Formula, Symmetry, Functional, Result
BiP, Pnma, HSE06+D3, cell volume V 187.5 Å³; number of formula units Z 4; volume per atom 23.44 Å³
UReB3, P6_3/mmc, SevenNet-l3i5 (machine-learned potential), cell volume V 114.1 Å³; number of formula units Z 2
TaRu3, Pm-3m, TM, cell volume V 58.04 Å³; number of formula units Z 1
δ′-NbN, -, PET-OMat-S (machine-learned potential), cell volume V 43.72 Å³; number of atoms in the cell 4
MgZn3O4, Pc, rigid-ion Morse (force field), cell volume V 187.8 Å³; number of formula units Z 2; volume per atom 11.74 Å³
Ti3Sn, Pm-3m, TM, cell volume V (4 atoms) 70.64 Å³
Mg2ZnIrO6, R3, r²SCAN, "cell volume V (hexagonal axes, 30 atoms) 315.0 Å³"
VSi4, Im-3m, LDA, cell volume V 153.7 Å³; number of atoms in the cell 10; volume per atom 15.37 Å³